Crystal & Space group & Functional & Result \\
\hline
CsYIn2I6 & R3, No. 146 & PET-OMat-S (machine-learned potential) & cell volume V (hexagonal axes, 30 atoms) 1540 Å³; volume per atom 51.32 Å³ \\
Ba2Mg2Sb2Se & R-3m, No. 166 & PBE & cell volume V (hexagonal axes) 714.4 Å³; number of atoms in the cell 21 \\